DFT results

With r2SCAN, we obtain for Nb2Ga3 (P4/m) a magnetic moment of 0.00 μB per formula unit.
With HSE06, we obtain for Cu<sub>2</sub>MnSnSe<sub>4</sub> (Fmm2) (remark: another spin order may be lower) a magnetic moment of 5.00 μB per formula unit.
With r2SCAN, we obtain for La<sub>2</sub>Co<sub>4</sub>Bi<sub>3</sub>As (Amm2) (remark: another spin order may be lower) a magnetic moment of 5.92 μB per formula unit.
With r2SCAN, we obtain for CaMg<sub>2</sub> (Fd-3m) a magnetic moment of 0.00 μB per formula unit.